Computed values

compound; symmetry; theory; r2SCAN-BTE κ_l ∥ a at room temperature [W/m·K]; r2SCAN lattice thermal conductivity κ_L in the b direction at room temperature from the phonon Boltzmann equation [W/m·K]; c-axis lattice thermal conductivity at room temperature from the Boltzmann transport equation with r2SCAN [W/m·K]; MFP below which phonons contribute 50% of κ_lat at room temperature (r²SCAN, BTE) [nm]; isotropic average of the lattice thermal conductivity tensor at room temperature without isotopic disorder (phonon Boltzmann equation, r2SCAN meta-GGA) [W/m·K]; 4ph scattering rate Γ_4ph normalised by the total rate for heat-carrying modes at room temperature (BTE with r2SCAN force constants) [%]
BaAg2SnS4; I222, No. 23; DFT (r2SCAN); 0.81; 0.53; 0.75; 19.2; 0.70; 24.2